crystal	symmetry	theory	result
zircon-type ScAsO4	-	DFT-r2SCAN	As–O nearest-neighbor distance 1.68 Å; Sc–O nearest-neighbor distance 2.15 Å
MnNi9Si2	P4/mmm	DFT-r2SCAN	Ni–Si nearest-neighbor distance 2.42 Å; shortest Ni–Ni distance 2.44 Å; Mn–Ni nearest-neighbor distance 2.47 Å